Calculated properties

Formula & System & Method & Remark & Seebeck coefficient at 600 K and a carrier concentration of 1e+18 cm⁻³ [μV K⁻¹] & Seebeck coefficient at 600 K and a carrier concentration of 1e+19 cm⁻³ [μV K⁻¹] & Seebeck coefficient at 600 K and a carrier concentration of 1e+20 cm⁻³ [μV K⁻¹] \\
\hline
2H-CuInO$_{2}$ & electrons & r2SCAN+SOC & The undoped crystal's own electrons and holes change the coefficient by 10 μV/K or more up to 10¹⁸ per cm³ at 600 K and up to 10¹⁹ at 900 K, and the second set's often at heavier doping and lower temperature too. Those values hang on the gap, and on giving electrons and holes the same relaxation time. r2SCAN usually makes a gap too narrow. HSE06 gives these bands a gap of 1.68 eV & -452 & -301 & -130 \\